formula  method  remark  300 K thermopower [μV K⁻¹]
amorphous Zr77Ti16B7  r2SCAN meta-GGA  a learned potential made the glass; some cells are partly ordered; not converged  2.2
a-Ni63Si20B17  r2SCAN meta-GGA  a learned potential made the glass; not converged  3.5